compound	space group	theory	electron-phonon coupling constant λ
Ra₂AuTl	Amm2	linear response in PBEsol	0.44
Nb5W	P-3m1	linear response in PBEsol	0.86